First-principles data

[GGA-PBEsol] Rb2AuF [R-3m]: volume of the unit cell (hexagonal axes, Z = 3) = 352.2 Å³